DFT results

formula	space group	functional	energy above the convex hull [meV per atom]	cohesive energy per atom [eV per atom]	density [g/cm^3]
Pd3 S1 Se2	P4_2/mbc, #135	r²SCAN	0.0	3.80	7.35